First-principles data

amorphous Ti55Bi45 oxide by r2SCAN+rVV10 (remark: a learned potential made the glass) -> mean Born effective charge of bismuth 4.46 e, mean Born effective charge of oxygen -2.68 e, mean Born effective charge of titanium 5.02 e
a-Ge₀.₀₉As₀.₁₉S₀.₇₂ by r2SCAN+rVV10 (remark: a learned potential made the glass) -> mass density ρm 2.71 g/cm3
monoclinic ZrO2 (space group P21/c), C on O's site next to La on Zr's site by r2SCAN meta-GGA -> ε(3+/0) − Ev 2.25 eV, ε(0/-) − Ev 2.53 eV, ε(-/3-) − Ev 2.86 eV
orthorhombic AsPrS (space group Pnma), n-type conduction by r2SCAN with spin–orbit coupling (remark: The undoped crystal's own electrons and holes change the coefficient by 10 μV/K or more up to 10¹⁸ per cm³ at 300 K, up to 10¹⁹ at 600 K and up to 10²⁰ at 900 K, and the second set's often at heavier doping and lower temperature too. Those values hang on the gap, and on giving electrons and holes the same relaxation time. r2SCAN usually makes a gap too narrow. In the DFT code and without spin-orbit coupling, HSE06 gives these bands a gap of 0.05 eV) -> thermoelectric power (TEP) at 900 K with doping of 1e+18 per cubic centimetre -69 μV/K, thermoelectric power (TEP) at 900 K with doping of 1e+19 per cubic centimetre -97 μV/K, thermoelectric power (TEP) at 900 K with doping of 1e+20 per cubic centimetre -146 μV/K, thermoelectric power (TEP) at 900 K with doping of 1e+21 per cubic centimetre -56 μV/K